Crystal	Space group	System	Functional	Remark	Result
LaZn2In	Cmcm	-	DFT (r2SCAN)	-	second-order elastic constant C11 129 GPa; second-order elastic constant C12 38.6 GPa; second-order elastic constant C13 45.9 GPa; second-order elastic constant C22 144 GPa; second-order elastic constant C23 19.7 GPa; second-order elastic constant C33 111 GPa
ordered Cd0.75Zn0.25S	P-43m	-	DFT (r2SCAN)	-	G-modulus 20.4 GPa; Young's modulus of elasticity 55.4 GPa; Poisson's coefficient ν 0.36; density 4.63 g/cc; bulk modulus B 64.4 GPa; universal anisotropy index A^U 1.1
trigonal ZrSe2 (0001) covered by cubic GaAs (111)B	-	-	r2SCAN+rVV10	-	separation work 0.494 J m-2; minimum interfacial distance 2.42 Å; interfacial dipole energy -0.627 eV
C5H8Se3	C2/c	-	HSE06+D3	-	density 2.344 g/cc; mean nearest-neighbor separation 1.275 Å; lattice parameter a 11.79 Å; unit cell dimension b 8.132 Å; c lattice constant 9.432 Å; conventional-cell β 107.0 °
LuAgTe2(101) slab	P-421m	d_slab = 7.7 Å	DFT (PBEsol)	-	CBM depth below vacuum 3.90 eV
Pb4GeSTe4	I4mm	-	HISS	-	calculated minimum direct band gap 1.099 eV
Nb9Mo	P21/m	-	DFT (r2SCAN)	-	Nb 4d partial density of states at the Fermi level per eV per Nb atom 1.12; Mo 4d partial density of states at the Fermi level per eV per Mo atom 0.75
MgHfPt2Bi2	I-42d	-	DFT (r2SCAN)	-	ΔEf -0.72 eV per atom
Sc8C3O	R-3m	-	DFT (r2SCAN)	-	optical dielectric constant (real part, 633 nm) -0.03; imaginary part of the dielectric constant at a wavelength of 633 nm 10
InGa3AsBi3	Amm2	+0.5% biaxial strain in the (001) plane	MACE-MPA-0+D3(BJ) (machine-learned potential)	without LO-TO splitting	highest phonon wavenumber at q = 0 (without LO–TO splitting) 217 cm⁻¹
YVO4	I41/amd	Cl on O's site	hybrid DFT (HSE06)	further charges may be stable	full width at half maximum of the emission band at room temperature for hole capture at charge 0 0.73 eV
MnCo	Pm-3m	-	DFT (r2SCAN)	-	second-order elastic constant C11 325 GPa; second-order elastic constant C12 146 GPa; second-order elastic constant C44 144 GPa
Tl2Cu2AuBr6	P-1	-	r2SCAN+rVV10	-	E above hull 76 meV per atom; atomisation energy per atom 2.84 eV per atom; density 6.74 g/cc; SOC-corrected formation energy -0.466 eV per atom
Tl3Sc3PaS8	R-3m	-	r2SCAN+rVV10 shifted to the HSE06 gap	-	static refractive index n(0) 2.74; optical permittivity ε_opt 7.52; real refractive index (589 nm) 2.70; static electronic birefringence 0.019; Δn at 589 nm 0.058; direct absorption onset at α = 1 μm⁻¹ 0.98 eV
Zn2TeSe	R3m	Li on Zn's site, site 3a at 0 0 0.49	hybrid DFT (HSE06)	-	E(0/-1) - E_VBM 0.06 eV; E_CBM - E(0/-1) 1.48 eV
KLuO2	P63/mmc	in the KYO2 lattice	r2SCAN+D3(BJ)-ATM	-	lowest q = 0 optical phonon frequency ν_opt (minus sign if imaginary) 39.06 cm⁻¹; orientationally averaged electronic relative permittivity εr,∞ 3.410; zero-frequency electronic refractive index (directional average) 1.847; extraordinary minus ordinary refractive index -0.151